Q: What does r2SCAN+rVV10 give for RhVS4 (space group Pca2_1)?
A: The density is 4.73 g/cm³, the decomposition energy ΔE_d (compound minus competing phases) is 79 meV/atom, the cohesive energy (E_coh) is 4.60 eV atom⁻¹ and the total DOS at the Fermi energy is 0.41 per eV per atom.